Crystal & Symmetry & System & Functional & Remark & Result \\
\hline
4H-SiC & P63mc & H–S defect pair (H(i)–S(C)) & r²SCAN & S_C–H_i(+3) is lower with its parts further apart & metastable transition level above valence band (+3/+2) 0.81 eV \\
monoclinic ZnGaInO4 & P2/m & N–N defect pair (N(O)–N(O)), chemically ordered alloy & r²SCAN & - & metastable transition level above valence band (+1/0) 1.04 eV; metastable transition level above valence band (0/-1) 1.25 eV \\
anatase TiO2 & I41/amd & Mg–Mg defect pair (Mg(Ti)–Mg(Ti)) & HSE06 & the host may rearrange around Mg_Ti–Mg_Ti(-1) & metastable transition level above valence band (-1/-2) 1.88 eV; metastable transition level below conduction band (-1/-2) 1.77 eV \\
hexagonal La2O3 & - & substitutional F impurity at the O site (F(O)) & HSE06 & a level of F_O(0) may be missing & metastable transition level above valence band (+1/0) 5.02 eV; metastable transition level below conduction band (+1/0) 0.29 eV; metastable transition level above valence band (0/-1) 5.02 eV; metastable transition level below conduction band (0/-1) 0.28 eV \\